At the MACE-MPA-0+D3(BJ) (machine-learned potential) level, AgCaAsO4 (Cmcm) shows a volume of the unit cell of 395.4 Å³ and a number of formula units Z of 4.
According to AM05, rock-salt ZrN (Fm-3m) has a volume of the unit cell (Z = 4) of 94.16 Å³ and a volume per atom of 11.77 Å³.
At the r2SCAN meta-GGA level, Al2W5C3 (R-3m) shows a volume of the unit cell (hexagonal axes) of 383.3 Å³, a number of atoms in the cell of 30 and a volume per atom of 12.78 Å³.
At the WC level, ZnIr2Ge (Fm-3m) shows a volume of the unit cell (Z = 4) of 220.4 Å³.
At the GGA-PBE level, Hg3Ru9BC2 (P-3m1) shows a volume of the unit cell (15 atoms) of 209.9 Å³.
According to r2SCAN meta-GGA, Bi3K3TeS2Se3 (Cm) has a volume of the unit cell of 732.7 Å³, a number of atoms in the cell of 24 and a volume per atom of 30.53 Å³.
At the r2SCAN meta-GGA level, Ti2AlC MAX phase (P63/mmc) shows a volume of the unit cell of 110.9 Å³ and a number of atoms in the cell of 8.
According to r2SCAN meta-GGA, RhLuH6 (R-3m) has a volume of the unit cell (hexagonal axes, Z = 3) of 188.8 Å³ and a volume per atom of 7.865 Å³.
At the r2SCAN meta-GGA level, In4BrClI2 (Cm) shows a volume of the unit cell of 556.7 Å³ and a number of formula units Z of 2.
According to GGA-PBEsol, AlInPt (F-43m) has a volume of the unit cell (12 atoms) of 233.3 Å³.
At the r²SCAN+D4 level, NbTeSe (P2_1/m) shows a volume of the unit cell of 147.5 Å³ and a number of atoms in the cell of 6.
At the r2SCAN meta-GGA level, Sn2V (Fddd) shows a volume of the unit cell of 967.2 Å³, a number of formula units Z of 16 and a volume per atom of 20.15 Å³.
According to AM05, ZnV3 (P4/mmm) has a volume of the unit cell of 52.52 Å³ and a number of atoms in the cell of 4.
At the HSE06 hybrid DFT level, SnCoF6 (R-3) shows a volume of the unit cell (hexagonal axes) of 349.9 Å³, a number of formula units Z of 3 and a volume per atom of 14.58 Å³.
According to GGA-PBE, α-Ti has a volume of the unit cell (2 atoms) of 34.59 Å³ and a volume per atom of 17.29 Å³.
At the r²SCAN+D3(BJ) level, Lu2O2Se (P6_3/mmc) shows a volume of the unit cell (10 atoms) of 160.3 Å³.
According to r2SCAN meta-GGA, Cu3GeS3Br (Pm) has a volume of the unit cell (8 atoms) of 155.3 Å³ and a volume per atom of 19.41 Å³.
According to SevenNet-l3i5 (machine-learned potential), KIBr2 (R-3m) has a volume of the unit cell (hexagonal axes) of 591.8 Å³, a number of atoms in the cell of 12 and a volume per atom of 49.32 Å³.
At the GGA-PBEsol level, ZrPd2Al5 (I4/mmm) shows a volume of the unit cell (16 atoms) of 249.9 Å³.
At the r2SCAN meta-GGA level, CuPt3Zr2Si4 (P-4m2) shows a volume of the unit cell of 157.6 Å³ and a number of formula units Z of 1.
According to GGA-PBEsol, GaIr2LaSi (I4mm) has a volume of the unit cell (10 atoms) of 178.2 Å³ and a volume per atom of 17.82 Å³.
At the r2SCAN meta-GGA level, AuPdZrSc (F-43m) shows a volume of the unit cell of 304.0 Å³ and a number of atoms in the cell of 16.
At the r²SCAN+rVV10 level, Ga2V4N (I4_1/amd) shows a volume of the unit cell (Z = 4) of 352.0 Å³.
According to r²SCAN+rVV10, Li2BaAs2 (I4/mmm) has a volume of the unit cell of 217.3 Å³ and a number of atoms in the cell of 10.
According to MACE-MPA-0 (machine-learned potential), Pt4Rh4Mo (I4/mmm) has a volume of the unit cell of 268.8 Å³ and a number of formula units Z of 2.
At the r2SCAN meta-GGA level, Zn4Au4Ge (I4/mmm) shows a volume of the unit cell of 290.5 Å³ and a number of formula units Z of 2.
At the GGA-PBE level, AuCu3-type Pt3Y shows a volume of the unit cell of 70.08 Å³ and a number of atoms in the cell of 4.
At the MS-PBEl level, Ca7As3O2 (I4/mmm) shows a volume of the unit cell (Z = 2) of 546.6 Å³.
At the PET-OMAD-S (machine-learned potential) level, Cu2YSi2 (I4/mmm) shows a volume of the unit cell (Z = 2) of 152.6 Å³.
At the GGA-PBEsol level, AlTa3Si2C5 (Cm) shows a volume of the unit cell (22 atoms) of 234.1 Å³.
According to r2SCAN meta-GGA, Zr3InC (Pm-3m) has a volume of the unit cell (5 atoms) of 95.30 Å³.
According to r2SCAN meta-GGA, K2O (Pnma) has a volume of the unit cell of 238.0 Å³, a number of formula units Z of 4 and a volume per atom of 19.83 Å³.